[r2SCANh] monoclinic lithium triborate (LiB3O5) in Cm, No. 8: total magnetic moment per formula unit = 0.00 μB